Computed values

With DFT-PBEsol, we obtain for CsAlSi (P63/mmc) a cell volume V (6 atoms) of 189.9 Å³. With DFT (r2SCAN), we obtain for Fe$_2$RbTe$_3$ (Cmcm) a cell volume V of 789.6 Å³ and a number of formula units Z of 4. With SevenNet-0 (machine-learned potential), we obtain for α-HScO$_2$ (Pnma) a cell volume V (16 atoms) of 161.6 Å³. With PET-MAD-S 1.6 (machine-learned potential), we obtain for ReVTa (Imma) a cell volume V of 187.8 Å³, a number of formula units Z of 4 and a volume per atom of 15.65 Å³. Calculations on ZrSi$_2$N$_4$ (P$\bar{3}$m1) with DFT (r2SCAN) yield a cell volume V (Z = 1) of 78.89 Å³. With DFT (r2SCAN), we obtain for GaCu$_7$ (Fm$\bar{3}$m) a cell volume V of 377.3 Å³, a number of formula units Z of 4 and a volume per atom of 11.79 Å³. With DFT (r2SCAN), we obtain for CaPt3Ge (P4mm) a cell volume V (5 atoms) of 92.55 Å³. With DFT-PBE, we obtain for ordered In$_{0.75}$Ga$_{0.25}$P (P$\bar{4}$3m) a cell volume V (8 atoms) of 199.9 Å³ and a volume per atom of 24.99 Å³. With RPBE, we obtain for TiHfCs$_2$Br$_6$ (P$\bar{3}$m1) a cell volume V of 353.4 Å³ and a number of formula units Z of 1. With DFT (r2SCAN), we obtain for Li$_2$SeO$_4$·H$_2$O (P2$_1$) a cell volume V (Z = 2) of 223.4 Å³. With MACE-MPA-0 (machine-learned potential), we obtain for Mg3CdSe4 (R-3m) a cell volume V (hexagonal axes, 24 atoms) of 518.1 Å³ and a volume per atom of 21.59 Å³. With r2SCAN+rVV10, we obtain for Sc$_{21}$KTe$_{32}$ (P2/m) a cell volume V of 1690 Å³, a number of formula units Z of 1 and a volume per atom of 31.29 Å³. With DFT (LDA), we obtain for PbSiO$_4$ (Cmmm) a cell volume V (Z = 2) of 127.0 Å³. With DFT (r2SCAN), we obtain for Al$_2$Cu$_2$Ni (Cm) a cell volume V of 122.1 Å³ and a number of formula units Z of 2. With DFT (r2SCAN), we obtain for Al$_4$NiFe$_3$ (P4/mmm) a cell volume V (8 atoms) of 98.00 Å³. With DFT-PBEsol, we obtain for AsInO$_3$ (Pna2$_1$) a cell volume V (Z = 4) of 255.1 Å³.